We ran rVV10 on monoclinic C₂H₅N₃S₃ in Cc and found that its conventional cell volume is 618.2 Å³ and its number of formula units Z is 4.

We ran GGA-PBEsol on karrooite (MgTi₂O₅) and found that its volume of the conventional unit cell (Z = 4) is 361.9 Å³.

We ran GGA-PBEsol on NaNbO3 in Amm2 and found that its conventional cell volume is 123.5 Å³, its number of atoms in the cell is 10 and its volume per atom is 12.35 Å³.

When alpha′-Ag₃In is calculated with PBEsol+D3(BJ), the unit cell volume (Z = 1) is 67.64 Å³.